First-principles data

We ran r2SCAN on InMoO<sub>4</sub>F [No. 12] (+1.5% uniaxial deformation along [001]) and found that its static permittivity is 5.9.

When Ta4VRu3 [Pmmm] is calculated with r2SCAN, the bulk modulus is 258 GPa.